Computed values

## hexagonal K2Ni2Si2O7 in P63/mcm, no. 193
r2SCAN+U results
G: 77 GPa
elastic modulus (E): 196 GPa